Computed values

DFT-r2SCAN run on FeNiRh₂ (I4/mmm) finished: largest local spin moment inside an integration sphere = 3.28 Bohr magnetons
DFT-r2SCAN run on Li₂Ca₄Si₄O₁₃ (P1̄) finished: ΔH_f = -3.0 eV/atom
DFT-r2SCAN run on HoAuIn (P6̄2m) finished: ΔH_f = -0.9 eV/atom
r2SCAN+rVV10 run on Cs₂Pb₂TeS₂ (C2/m) finished: DOS-weighted average of E − E_VBM over occupied Te 5s states = -9.70 eV, number of electrons in occupied 5p states per Te atom = 4.9, DOS-weighted average of E − E_VBM over occupied Te 5p states = -0.90 eV, number of electrons in occupied 3p states per S atom = 4.8, DOS-weighted average of E − E_VBM over occupied S 3p states = -2.27 eV
r2SCAN+rVV10 run on CuZn₂(BC₄N₄)₃(CN)₄ (Cm) finished: theoretical electronic band gap = 2.8 eV
r2SCAN with HSE06 band edges run on MgZnO₂ (Pmc2₁), F dopant on an O site, Wyckoff 2a (0, 0.16, 0.62), at the chemical potential limit that most favors the defect (remark: further charges may be stable) finished: formation energy with the Fermi level at midgap = -0.28 eV
r2SCAN+rVV10 run on C₆H₂K₂N₂O₄ (Pnma) finished: CBM effective mass = 2.10 mₑ
DFT-HSE06 run on 4H-SiC (P6₃mc), vacancy-N pair (V_Si–N_C) (remark: N_C–v_Si can rearrange into a lower defect) finished: (2−/3−) thermodynamic transition level above the valence band edge = 2.70 eV, (2−/3−) thermodynamic transition level below the conduction band edge = 0.44 eV